We ran DFT-LDA on Pt2ReSSe5 [P3m1, no. 156] and found that its unit cell volume is 171.8 Å³ and its number of atoms in the cell is 9.

We ran DFT (PBE) on W2NiP3 (tungsten nickel phosphide) [C2/m, no. 12] and found that its unit cell volume (24 atoms) is 339.8 Å³ and its volume per atom is 14.16 Å³.

When Ca2LaAlN (calcium lanthanum aluminum nitride) [P4/mmm, no. 123] is calculated with MS0, the unit cell volume (Z = 1) is 124.7 Å³.

We ran r2SCAN+rVV10 on La4S2SbSi [P2/m, no. 10] and found that its unit cell volume (Z = 1) is 232.4 Å³ and its volume per atom is 29.05 Å³.

When iron monoboride [Cmcm, no. 63] is calculated with mBEEF, the unit cell volume is 63.70 Å³, the number of formula units Z is 4 and the volume per atom is 7.963 Å³.

When LiRu2B2 (lithium ruthenium boride) [P4/mbm, no. 127] is calculated with DFT (PBEsol), the unit cell volume (Z = 2) is 94.60 Å³ and the volume per atom is 9.460 Å³.

We ran r2SCANh on Ra2AlNbO6 (radium aluminum niobium oxide) [Fm-3m, no. 225] and found that its unit cell volume (40 atoms) is 526.8 Å³.

We ran LAK on SrRuRhP2 (strontium ruthenium rhodium phosphide) [I-4m2, no. 119] and found that its unit cell volume is 192.3 Å³ and its number of atoms in the cell is 10.